Calculations on Hf$_3$Zn$_2$Al$_4$ intermetallic [C2/m, monoclinic] with r2SCAN meta-GGA yield a ħω_p (intraband, unscreened) of 4.07 eV, a smallest principal Drude plasma energy ħω_p of 2.60 eV, an energy of the lowest plasmon mode of 16.49 eV, a solar absorptance α$_s$ (opaque) of 47 %, a daylight transmission at 10 nm thickness of 26 % and a spectral width of the indefinite-permittivity range of 0.00 eV.
With r2SCAN meta-GGA, we obtain for CaNi$_2$Zn$_2$ intermetallic [I4/mmm, tetragonal] a ħω_p (intraband, unscreened) of 4.10 eV, a smallest principal Drude plasma energy ħω_p of 3.27 eV, an energy of the lowest plasmon mode of 11.56 eV, a localised surface plasmon Q factor (−ε$_1$/ε$_2$) for 633 nm light of 0.69, a solar absorptance α$_s$ (opaque) of 33 % and a daylight transmission at 10 nm thickness of 33 %.
With r2SCAN meta-GGA, we obtain for the silver gold antimonide Ag$_2$Au$_3$Sb [Cmmm, orthorhombic] a ħω_p (intraband, unscreened) of 6.37 eV, a smallest principal Drude plasma energy ħω_p of 5.91 eV, a localised surface plasmon Q factor (−ε$_1$/ε$_2$) for 633 nm light of 0.81, a solar absorptance α$_s$ (opaque) of 27 %, a daylight transmission at 10 nm thickness of 25 % and a spectral width of the indefinite-permittivity range of 0.00 eV.
With r2SCAN meta-GGA, we obtain for LaYPd2 [P21/m] a ħω_p (intraband, unscreened) of 3.84 eV, a smallest principal Drude plasma energy ħω_p of 2.96 eV, an energy of the lowest plasmon mode of 10.99 eV, a solar absorptance α$_s$ (opaque) of 45 %, a daylight transmission at 10 nm thickness of 31 % and a spectral width of the indefinite-permittivity range of 0.00 eV.
Calculations on Pt3AgAu2 [P-3m1] with r2SCAN meta-GGA yield a ħω_p (intraband, unscreened) of 6.82 eV, a smallest principal Drude plasma energy ħω_p of 5.36 eV, a localised surface plasmon Q factor (−ε$_1$/ε$_2$) for 633 nm light of 0.56, a solar absorptance α$_s$ (opaque) of 30 %, a daylight transmission at 10 nm thickness of 26 % and a spectral width of the indefinite-permittivity range of 0.00 eV.
Calculations on ScZrPt4Ga2 [P-6m2] with r2SCAN meta-GGA yield a ħω_p (intraband, unscreened) of 4.50 eV, a smallest principal Drude plasma energy ħω_p of 2.94 eV, an energy of the lowest plasmon mode of 13.95 eV, a solar absorptance α$_s$ (opaque) of 47 %, a daylight transmission at 10 nm thickness of 35 % and a spectral width of the indefinite-permittivity range of 0.00 eV.
Calculations on Ba$_8$In$_3$ intermetallic [Pm$\bar{3}$m, cubic] with r2SCAN meta-GGA yield a ħω_p (intraband, unscreened) of 1.50 eV, an energy of the lowest plasmon mode of 7.41 eV, a localised surface plasmon Q factor (−ε$_1$/ε$_2$) for 633 nm light of 0.36, a solar absorptance α$_s$ (opaque) of 54 %, a daylight transmission at 10 nm thickness of 52 % and a mean interband ε″ (800–2500 nm) of 18.
Calculations on Ba$_2$PdAuAl$_6$ intermetallic [R$\bar{3}$m, rhombohedral] with r2SCAN meta-GGA yield a ħω_p (intraband, unscreened) of 3.13 eV, an energy of the lowest plasmon mode of 11.52 eV, a solar absorptance α$_s$ (opaque) of 44 %, a daylight transmission at 10 nm thickness of 20 %, a spectral width of the indefinite-permittivity range of 0.00 eV and a mean interband ε″ (800–2500 nm) of 27.
Calculations on Y$_2$Pd$_4$Al$_3$ intermetallic [Cmce, orthorhombic] with r2SCAN meta-GGA yield a ħω_p (intraband, unscreened) of 3.32 eV, a smallest principal Drude plasma energy ħω_p of 3.20 eV, an energy of the lowest plasmon mode of 13.59 eV, a localised surface plasmon Q factor (−ε$_1$/ε$_2$) for 633 nm light of 0.40, a solar absorptance α$_s$ (opaque) of 40 % and a daylight transmission at 10 nm thickness of 33 %.
Calculations on SrLaPdAu [Amm2] with r2SCAN meta-GGA yield a ħω_p (intraband, unscreened) of 3.98 eV, a smallest principal Drude plasma energy ħω_p of 3.25 eV, an energy of the lowest plasmon mode of 9.24 eV, a solar absorptance α$_s$ (opaque) of 45 %, a daylight transmission at 10 nm thickness of 36 % and a spectral width of the indefinite-permittivity range of 0.00 eV.
Calculations on the vanadium sulfide V$_2$S [P4/nmm, tetragonal] with r2SCAN+rVV10 yield a ħω_p (intraband, unscreened) of 2.32 eV, a smallest principal Drude plasma energy ħω_p of 1.33 eV, an energy of the lowest plasmon mode of 22.46 eV, a solar absorptance α$_s$ (opaque) of 43 %, a daylight transmission at 10 nm thickness of 25 % and a spectral width of the indefinite-permittivity range of 0.00 eV.
With r2SCAN meta-GGA, we obtain for LaCu$_2$ZnGa intermetallic [I$\bar{4}$m2, tetragonal] a ħω_p (intraband, unscreened) of 4.83 eV, a smallest principal Drude plasma energy ħω_p of 3.98 eV, an energy of the lowest plasmon mode of 12.76 eV, a localised surface plasmon Q factor (−ε$_1$/ε$_2$) for 633 nm light of 0.62, a solar absorptance α$_s$ (opaque) of 32 % and a daylight transmission at 10 nm thickness of 33 %.